Q: What does r²SCAN give for K₂U₃O₈(IO₃)₄ [P1̄, triclinic]?
A: The self-trapped electron level depth is 1.49 eV and the E_ST (electron) is 0.73 eV.